DFT results

sphalerite-type cadmium telluride, +1% biaxial strain in the (001) plane
functional: Stillinger-Weber (force field)
energy relative to the unstrained cell: 1.308 meV/atom
mean in-plane stress, positive in tension: 0.611 GPa

cubic SrF2 (Fm-3m), -2.4% biaxial strain in the (001) plane
functional: LDA
energy relative to the unstrained cell: 8.368 meV/atom
mean in-plane stress, positive in tension: -3.730 GPa

niobyl phosphate (C2)
functional: G0W0 with the Bethe-Salpeter equation (from r2SCAN)
energy of the lowest direct exciton by G0W0 and the Bethe-Salpeter equation: 4.55 eV
calculated binding energy of the exciton that the optical gap counts: 1.01 eV

BaMgGeBi (I4/mmm)
functional: r2SCAN+rVV10
net moment: 0.0 μB/atom